First-principles data

| compound | symmetry | method | remark | 600 K thermoelectric power (TEP) without doping [uV/K] | 900 K thermoelectric power (TEP) without doping [uV/K] |
|---|---|---|---|---|---|
| In2SeS | P3m1 | r²SCAN + spin-orbit coupling | The undoped crystal's own electrons and holes change the coefficient by 10 μV/K or more up to 10¹⁸ per cm³ at 900 K, and the second set's often at heavier doping and lower temperature too. Those values hang on the gap, and on giving electrons and holes the same relaxation time. r2SCAN usually makes a gap too narrow. HSE06 gives these bands a gap of 1.04 eV | -349 | -258 |